At the r²SCAN+rVV10 level, C6H11O5N (P1) shows an electric field gradient V_zz at N of -2.63 ×10²¹ V/m², an electric field gradient asymmetry η at the nitrogen nucleus of 0.97, a N NQCC (absolute value) of 1.30 MHz and a highest N NQR frequency of 1.29 MHz.

At the r²SCAN level, Ba4AuZn (P4/mmm) (constrained to the Ba4CuZn lattice) (remark: without LO-TO splitting) shows a maximum zone-center phonon frequency (no LO-TO splitting) of 108 cm⁻¹.

According to r²SCAN, Sr2InRh3O8 (R3m) has a mean Bader effective charge Q_B of Sr of 1.61 e, a mean Bader effective charge Q_B of In of 1.89 e, a mean Bader effective charge Q_B of Rh of 1.30 e and a mean Bader effective charge Q_B of O of -1.12 e.

At the r²SCAN with HSE06 band edges level, a vacant In site (Va_In) in Cu3In2GaSe6 (C2) (2a site (0, 0.5, 0), most favorable growth conditions for the defect) (remark: further charges may be stable) shows a formation energy at the VBM for charge state +1 of 2.46 eV, a formation energy at the VBM for charge state -1 of 2.59 eV, a formation energy at the VBM for charge state -2 of 2.89 eV and a formation energy at the VBM for charge state -3 of 3.48 eV.

At the r²SCAN level, Fe2Rh3Pt2 (Cmmm) shows a mean Fe Bader volume of 10.1 Å3, a mean Rh Bader volume of 14.6 Å3 and a mean Pt Bader volume of 17.3 Å3.

At the GGA-PBEsol level, the (11-20) surface of SrGa5 (P6/mmm) (4.6 Å film) (remark: doubtful) shows a N(E) within ~0.2 eV of E_F of 0.418 states/eV per atom.

At the HSE06+SOC level, Ge0.78125Si0.21875/Si0.375Ge0.59375Sn0.03125, pseudomorphic on Si0.5Ge0.5(001) shows a conduction band offset (Si0.375Ge0.59375Sn0.03125 relative to Ge0.78125Si0.21875) of -0.084 eV, a valence band offset (Ge0.78125Si0.21875 relative to Si0.375Ge0.59375Sn0.03125) of 0.083 eV, a calculated E_g(Ge0.78125Si0.21875) of 0.832 eV and a calculated E_g(Si0.375Ge0.59375Sn0.03125) of 0.831 eV.

At the r²SCAN level, a KHg(100) slab (P-1) shows a surface energy per unit area of 0.18 J m⁻².

According to r²SCAN+U, NbV2O7 (Pa-3) (remark: has imaginary modes) has a largest imaginary phonon frequency of -222 cm⁻¹.

At the r²SCAN+rVV10 level, Y5Ge2Sb2 (Cmce) shows an unscreened plasma energy of the conduction electrons of 1.85 eV, a smallest principal value of unscreened ħω_p of 1.52 eV, a lowest bulk plasmon energy of 14.93 eV, an α_s (opaque sample) of 57 %, a luminous transmittance of a 10 nm thick film of 32 % and a spectral width of the hyperbolic regime of 0.00 eV.

According to r²SCAN, CuZn2SeO6 (C2/c) has a calculated band gap E_g of 0.84 eV.

At the PET-OMat-S+D3(BJ) (machine-learned potential) level, C4H3BrN2 (P2_1/c) (under 4 GPa) shows a lowest optical phonon frequency at Γ (imaginary shown as negative) of -57.07 cm⁻¹.

According to SevenNet-0 (machine-learned potential), BaCuSnGe2 (I4mm) has a ΔH_f of -0.37 eV/atom.

At the r²SCAN level, LaAu10Al2 (Fmmm) shows a resistivity × MFP, worst axis of 21.0 ×10⁻¹⁶ Ω m².

At the r²SCAN shifted to the HSE06 gap level, BiMgZnO4 (Imma) shows a long-wavelength limit of the optical refractive index n_∞ of 3.07, an optical permittivity ε_opt of 9.42, a refractive index at 589 nm of 1.17, a static electronic birefringence of 0.649, a birefringence value (Δn) at λ = 589 nm of 0.802 and a photon energy at which the direct absorption coefficient reaches 1 μm⁻¹ of 1.11 eV.

According to PBEsol on HSE06 bands, n-type carriers in rock salt calcia (Fm-3m) has a phonon cutoff energy of 71 meV.

According to r²SCAN, La3Al9Ge2 (Immm) has an unscreened plasma energy of the conduction electrons of 4.35 eV, a smallest principal value of unscreened ħω_p of 3.58 eV, a lowest bulk plasmon energy of 13.85 eV, a −ε′/ε″ (633 nm) of 0.36, an α_s (opaque sample) of 31 % and a luminous transmittance of a 10 nm thick film of 16 %.

According to r²SCAN, KTiS2 (R3m) has a d ln M/d ln V of 0.20 and a bulk modulus (K) of 58.0 GPa.

According to r²SCAN+rVV10, W(100) [Im-3m] deposited on LiF(100) [Fm-3m] has a shortest film–substrate distance of 2.49 Å and an interface dipole barrier of 2.63 eV.

According to r²SCAN+rVV10, Ba2RuAuN (P4/mmm) has a number of 2p electrons per nitrogen atom in filled states of 4.2 and a normalized first moment of the occupied N 2p projected density of states about E_F of -3.99 eV.

At the r²SCAN level, the neutral C interstitial (C_i) in WCr2PtN (P4/mmm) (40-atom simulation cell, with respect to the elemental phases) (remark: doubtful: it includes the strain energy of another functional's geometry) shows an energy of formation of 2.35 eV.

At the r²SCAN level, MgScTa2N4 (P2/m) shows an ε″ (interband, 0.5 eV) of 17, an ε″ (interband, 0.75 eV) of 14, an ε″ (interband, 1 eV) of 7.9, an ε″ (interband, 1.25 eV) of 4.0, an ε″ (interband, 1.5 eV) of 2.7 and an ε″ (interband, 2 eV) of 4.5.

According to MACE-MPA-0 (machine-learned potential), Sc3GaAl2N6 (P3m1) has a lowest optical phonon frequency at Γ (imaginary shown as negative) of 70.46 cm⁻¹.

At the r²SCAN level, a pair made of Cd at the Ga position and Li at the Ga position (Cd_Ga–Li_Ga) in hexagonal gallium(III) nitride (remark: the host may rearrange around Cd_Ga–Li_Ga(0)) shows a (2-/0) transition level above the valence band of 0.44 eV.